First-principles data

With r²SCAN, we obtain for Y$_{4}$CBi$_{2}$ (space group Fmmm, #69) a conventional cell volume (Z = 4) of 748.8 Å³ and a volume per atom of 26.74 Å³. Calculations on Ca$_{6}$Mg$_{3}$AgAu$_{2}$ (space group Cmmm, #65) with MS0 yield a volume of the unit cell (Z = 2) of 664.8 Å³. With GGA-PBEsol, we obtain for PtSn4 (space group Ccce) a unit-cell volume (20 atoms) of 468.8 Å³. Calculations on NaTlCaS$_{2}$ (space group C2/m, #12) with PET-OMAD-S+D3(BJ) (machine-learned potential) yield a cell volume V (Z = 4) of 476.1 Å³ and a volume per atom of 23.80 Å³. Calculations on cobalt metal (space group P6/mmm, #191) with PET-OMat-S (machine-learned potential) yield a cell volume V of 32.99 Å³, a number of atoms in the cell of 3 and a volume per atom of 11.00 Å³. With r²SCAN, we obtain for La$_{2}$NiSi (space group P2$_{1}$/m, #11) a conventional cell volume of 200.7 Å³ and a number of formula units Z of 2. With MACE-MPA-0 (machine-learned potential), we obtain for Sc$_{2}$GaAlO$_{6}$ (space group Cm, #8) a unit cell volume (20 atoms) of 221.2 Å³ and a volume per atom of 11.06 Å³. Calculations on GeSi$_{2}$O$_{6}$ (space group C222, #21) with rigid-ion Morse (force field) yield a unit-cell volume of 268.0 Å³ and a number of formula units Z of 2.